First-principles data

[r2SCAN meta-GGA] monoclinic Ru₂LiNa₃O₆ (C2/m, No. 12): electron effective mass = 13.00 electron masses
[r2SCAN meta-GGA] monoclinic stannous metaphosphate (C2/c, No. 15): volume = 16.4 Å³ per atom
[HSE06+SOC] CsCl-type caesium auride (Pm3̄m, No. 221), hole carriers: Seebeck coefficient at 600 K (doping 1e+18 per cm³) = 364 μV/K, Seebeck coefficient at 600 K (doping 1e+19 per cm³) = 180 μV/K, Seebeck coefficient at 600 K (doping 1e+20 per cm³) = 60 μV/K
[r2SCAN meta-GGA] HoHg (Pm-3m) (remark: metallic, and in good metals electrons carry most of the heat): bulk over shear modulus = 2.52, longitudinal sound speed = 3.10 km/s, transverse sound speed = 1.58 km/s, mean sound speed = 1.77 km/s, Debye temperature = 181 K, minimum lattice thermal conductivity = 0.41 W/(m K)
[DFT-LDA] Al5P4Sb (Imm2): electron effective mass = 0.31 electron masses
[r2SCAN+rVV10] monoclinic ThCeCs₂Se₄ (P2/m, No. 10): states at the Fermi level per eV per atom of its element (Ce 5d) = 0.93, states at the Fermi level per eV per atom of its element (Ce 4f) = 2.00, states at the Fermi level per eV per atom of its element (Th 6d) = 1.57, states at the Fermi level per eV per atom of its element (Th 5f) = 0.33, states at the Fermi level per eV per atom of its element (Se 4p) = 0.075
[r2SCAN meta-GGA] chalcopyrite zinc tin diphosphide (remark: of the electrons alone, at long wavelengths): refractive index = 3.25, birefringence = 0.00395
[HSE06 hybrid DFT] KGdCdTe3 (Cmcm): theoretical least direct gap = 2.26 eV, theoretical band gap with spin-orbit coupling = 1.82 eV